1. CrB-type niobium monoboride, temperature: 300 K: r2SCAN meta-GGA cubic forces at classical thermal displacements percent of harmonic 10, four phonon percent of heat carrying phonons scattering 10, tunnelling percent of conductivity 0.00
2. monoclinic TaSe₃ (tantalum triselenide) (space group P2₁/m), temperature: 300 K: r2SCAN+rVV10 cubic forces at classical thermal displacements percent of harmonic 14, four phonon percent of heat carrying phonons scattering 4, tunnelling percent of conductivity 3
3. monoclinic Gd₂Cl₃ (gadolinium sesquichloride) (space group C2/m), temperature: 300 K: r2SCAN+rVV10 cubic forces at classical thermal displacements percent of harmonic 21, four phonon percent of heat carrying phonons scattering 6, tunnelling percent of conductivity 3
4. trigonal B2 Ba1 F2 O6 Zn3 (space group P3̄), temperature: 300 K: r2SCAN meta-GGA cubic forces at classical thermal displacements percent of harmonic 16, four phonon percent of heat carrying phonons scattering 9, tunnelling percent of conductivity 17
5. monoclinic Ga1 O3 Sc1 (space group C2/c), temperature: 300 K: r2SCAN meta-GGA cubic forces at classical thermal displacements percent of harmonic 15, four phonon percent of heat carrying phonons scattering 3, tunnelling percent of conductivity 3
6. monoclinic lanthanum cobalt manganese oxide, temperature: 600 K: r2SCAN+U cubic forces at classical thermal displacements percent of harmonic 20, four phonon percent of heat carrying phonons scattering 10, tunnelling percent of conductivity 26
7. tetragonal Al1 Ga1 P2 (space group P4̄m2), temperature: 600 K: r2SCAN meta-GGA cubic forces at classical thermal displacements percent of harmonic 21, four phonon percent of heat carrying phonons scattering 12, tunnelling percent of conductivity 0.00
8. DyMoB4 (space group Pbam), at 600 K: r2SCAN meta-GGA cubic forces at classical thermal displacements percent of harmonic 16, four phonon percent of heat carrying phonons scattering 3, tunnelling percent of conductivity 3
9. triclinic Ca2 Co3 O8 (space group P1̄), temperature: 300 K: r2SCAN+U cubic forces at classical thermal displacements percent of harmonic 14, four phonon percent of heat carrying phonons scattering 3, tunnelling percent of conductivity 1
10. 2H-copper scandium oxide (space group P6₃/mmc), temperature: 300 K: r2SCAN meta-GGA cubic forces at classical thermal displacements percent of harmonic 18, four phonon percent of heat carrying phonons scattering 12, tunnelling percent of conductivity 1
11. monoclinic In2 O7 Ti2 (space group C2/m), temperature: 300 K: r2SCAN meta-GGA cubic forces at classical thermal displacements percent of harmonic 15, four phonon percent of heat carrying phonons scattering 11, tunnelling percent of conductivity 6
12. orthorhombic Cs1 Fe2 S3 (space group Cmcm), temperature: 600 K: r2SCAN+rVV10 cubic forces at classical thermal displacements percent of harmonic 29, four phonon percent of heat carrying phonons scattering 21, tunnelling percent of conductivity 11